Simulation summary

Zn10Pd2Ca (#69)
functional: r2SCAN
E_f: -0.3 eV/atom

IrRu2Ti3 (#123)
functional: optB88-vdW
remark: doubtful: it includes the strain energy of another functional's geometry
E_f: -0.8 eV/atom

Al2Li2Se3Te (#5)
functional: PET-MAD-S 1.6 (machine-learned potential)
E_f: -1.2 eV/atom

MoTiY2CSi2 (#8)
functional: PET-OMat-S (machine-learned potential)
E_f: -0.7 eV/atom